Computed values

tetragonal PdO (P42/mmc)
functional: r2SCAN
magnetic moment per formula unit: 0.00 μB

MgTi2O3 (R-3m)
functional: r2SCAN
magnetic moment per formula unit: 0.00 μB

Fe2NiSn3 (Cmmm)
functional: LDA
remark: other calculations of this phase find no net moment
magnetic moment per formula unit: 2.10 μB

Cu2Tl2RbBr7 (R32)
functional: r2SCAN+rVV10
magnetic moment per formula unit: 2.00 μB

Y3AlB (Pm-3m)
functional: r2SCAN
magnetic moment per formula unit: 0.00 μB

Ir2Fe (P-3m1)
functional: r2SCAN
remark: the magnetic order is undecided
magnetic moment per formula unit: 0.00 μB

Ge3B4O12 (R3)
functional: PBE
magnetic moment per formula unit: 0.00 μB

InCl (Fm-3m)
functional: optB86b-vdW
magnetic moment per formula unit: 0.00 μB